With MVS, we obtain for CoCuGe$_{4}$Mn$_{2}$Y$_{2}$ [C222] (remark: doubtful) a spin polarisation near the Fermi level of -26.32 %. With DFT (r2SCAN), we obtain for MnMoP2 [P63/mmc] (remark: doubtful) a spin polarisation near the Fermi level of -34.72 %. Calculations on cubic O$_{3}$SrV with DFT (PBEsol) (remark: doubtful: the k-mesh, or the interpolation on it, may be too coarse) yield a spin polarisation near the Fermi level of 10.09 % and a largest spin moment on one atom of 0.215 μB. Calculations on Ce substituting for Gd in Gd2BiO2 [I4/mmm] (25% Ce) with hybrid DFT (HSE06) (remark: doubtful) yield a spin polarisation near the Fermi level of 2.79 %. Calculations on AuCu3-type Sn$_{3}$U with DFT (r2SCAN) (remark: not the ground state; doubtful) yield a spin polarisation near the Fermi level of 24.86 %, a shear modulus (Hill average) of 30.24 GPa, a Young's modulus (Hill average) of 77.88 GPa, an elastic constant C11 of 95.25 GPa, an elastic constant C12 of 44.03 GPa and an elastic constant C44 of 33.79 GPa. Calculations on In$_{2}$Pu [Fd$\bar{3}$m] with hybrid DFT (HSE06) yield a spin polarisation near the Fermi level of 50.65 % and a largest spin moment on one atom of 5.512 μB. Calculations on CaCuF$_{6}$ [R$\bar{3}$] with r²SCAN+D3(BJ)-ATM yield a spin polarisation near the Fermi level of 100 % and a largest spin moment on one atom of 0.658 μB. With hybrid DFT (HSE06), we obtain for Al incorporated on the Ge sublattice (Al$_{\mathrm{Ge}}$) (next to 6 Fe and 3 Ta) in FeGeTa [P$\bar{6}$2m] (16.7% Al doping) a spin polarisation near the Fermi level of 7.84 % and a largest spin moment on one atom of 2.832 μB. With DFT (r2SCAN), we obtain for CoHg$_{3}$Ti$_{4}$ [P4/mmm] (remark: doubtful: two programs disagree under PBEsol) a spin polarisation near the Fermi level of 27.64 % and a largest spin moment on one atom of 1.589 μB. Calculations on an atomically thin sheet of Ga$_{2}$Mn$_{2}$Se$_{5}$ [P$\bar{3}$m1] (N = 2 layers) with rVV10 (remark: not the ground state; doubtful) yield a spin polarisation near the Fermi level of -0.81 %.